| formula | symmetry | system | method | result |
|---|---|---|---|---|
| CaScCu2Ga2 | P-3m1, No. 164 | - | PET-OMAD-S (machine-learned potential) | lowest optical phonon at the zone centre (negative if imaginary) 98.23 cm⁻¹ |
| Tl2H2I3Br | Fmm2, No. 42 | +1% (001) biaxial strain, out-of-plane dimension fixed | HISS | lowest optical phonon at the zone centre (negative if imaginary) -62.73 cm⁻¹ |
| YTa2Ru3 | P4/mmm, No. 123 | - | PET-OMAD-S (machine-learned potential) | lowest optical phonon at the zone centre (negative if imaginary) 65.92 cm⁻¹ |
| InTi2C | R3m, No. 160 | constrained to the MgTi2C lattice | r2SCAN | lowest optical phonon at the zone centre (negative if imaginary) 79.34 cm⁻¹ |
| SrCa2F6 | P-31m, No. 162 | (0001) in-plane biaxial strain of +0.8% | r2SCAN | lowest optical phonon at the zone centre (negative if imaginary) 58.21 cm⁻¹ |
| Be2AuGaSe4 | I-42m, No. 121 | - | r2SCAN | lowest optical phonon at the zone centre (negative if imaginary) 39.59 cm⁻¹ |
| β-bismuth tetratitanate | - | +0.5% axial strain in the [010] direction | HSE06 | lowest optical phonon at the zone centre (negative if imaginary) -67.08 cm⁻¹ |
| ordered TiNiGe0.5Si0.5 | R3m, No. 160 | - | PET-OMat-S (machine-learned potential) | lowest optical phonon at the zone centre (negative if imaginary) 142.8 cm⁻¹; mean lattice thermal conductivity at 300 K 19.09 W/(m K); lattice thermal conductivity across the c axis at 300 K 19.78 W/(m K); lattice thermal conductivity along the c axis at 300 K 17.70 W/(m K); mean lattice thermal conductivity at 300 K with a single isotope of each element 20.62 W/(m K) |
| YPd2Ge2 | I4/mmm, No. 139 | +1% axial strain in the [100] direction | r2SCAN | lowest optical phonon at the zone centre (negative if imaginary) 71.17 cm⁻¹ |
| InGa2Al3As4Sb2 | Cm, No. 8 | +3% axial strain in the [100] direction | PBEsol | lowest optical phonon at the zone centre (negative if imaginary) 41.71 cm⁻¹ |
| Zr6ZnP2 | P-62m, No. 189 | - | PBEsol | lowest optical phonon at the zone centre (negative if imaginary) 103.3 cm⁻¹; resistivity from phonons at 300 K (in the basal plane) 83.88 μΩ cm; resistivity from phonons at 300 K (along c) 38.95 μΩ cm; electron-phonon coupling constant λ 0.427; electrons' mean free path at 300 K 3.602 nm |
| ordered Zn0.2Hg0.8S0.2Se0.2Te0.6 | Cm, No. 8 | - | MACE-MPA-0 (machine-learned potential) | lowest optical phonon at the zone centre (negative if imaginary) 21.77 cm⁻¹ |
| Ba3Ca3Bi2SbH3 | R32, No. 155 | P = 8 GPa | MACE-MPA-0 (machine-learned potential) | lowest optical phonon at the zone centre (negative if imaginary) 38.55 cm⁻¹ |
| BaPdO3 | C2/m, No. 12 | - | PBEsol | lowest optical phonon at the zone centre (negative if imaginary) 54.49 cm⁻¹; mean electronic relative permittivity 5.813; long-wavelength refractive index (mean over directions) 2.411 |
| SbPTeSe2 | Cm, No. 8 | - | r2SCAN+D3(BJ) | lowest optical phonon at the zone centre (negative if imaginary) -91.11 cm⁻¹ |
| CuAuGaBO4 | I-4, No. 82 | - | r2SCAN | lowest optical phonon at the zone centre (negative if imaginary) -85.19 cm⁻¹ |
| CaGeAs2O8 | C2/m, No. 12 | - | r2SCAN+D3(BJ) | lowest optical phonon at the zone centre (negative if imaginary) -29.51 cm⁻¹; mean electronic relative permittivity 3.222; long-wavelength refractive index (mean over directions) 1.795 |
| RuPtCuAl3 | Amm2, No. 38 | - | PET-MAD-S 1.6 (machine-learned potential) | lowest optical phonon at the zone centre (negative if imaginary) 90.49 cm⁻¹ |
| Ba3CoN2O | P4/mmm, No. 123 | - | HSE06 | lowest optical phonon at the zone centre (negative if imaginary) 23.46 cm⁻¹ |
| Hf2TiRh | P4/mmm | - | r2SCAN | lowest optical phonon at the zone centre (negative if imaginary) 83.94 cm⁻¹ |
| K2TiF5 | Immm, No. 71 | - | PBEsol | lowest optical phonon at the zone centre (negative if imaginary) 96.19 cm⁻¹ |
| AsSe2S3F | P1, No. 1 | - | PET-MAD-S 1.6+D3(BJ) (machine-learned potential) | lowest optical phonon at the zone centre (negative if imaginary) 23.74 cm⁻¹ |
| ZnPbF6 | R-3 | +1% uniaxial strain along [1-100] | MACE-MPA-0 (machine-learned potential) | lowest optical phonon at the zone centre (negative if imaginary) 100.3 cm⁻¹ |
| tantalum(IV) fluoride (TaF4) | I4/mmm, No. 139 | - | rVV10 | lowest optical phonon at the zone centre (negative if imaginary) 105.8 cm⁻¹ |